First-principles data

BaSrNiO₄ (barium strontium nickel oxide) in I4mm | r²SCAN+U | net moment per formula unit: 0.00 μB
antiperovskite CFe₃Zn | HSE | magnetic moment: 8.50 μB per formula unit